{"formula": "ZrSnO4", "sg": "Cmmm", "xc": "r²SCAN", "cell volume V [Å³]": 150.2, "number of atoms in the cell": 12}
{"formula": "Ni6Pd2Sn3Sb", "sg": "Pmm2", "xc": "PBEsol", "cell volume V [Å³]": 190.0, "number of atoms in the cell": 12}
{"formula": "SnZrSe4", "sg": "C2/m", "xc": "rev-vdW-DF2", "cell volume V [Å³]": 316.3, "number of formula units Z": 2}
{"formula": "NaLiRu2O4", "sg": "Fdd2", "xc": "r²SCAN", "cell volume V (64 atoms) [Å³]": 596.0}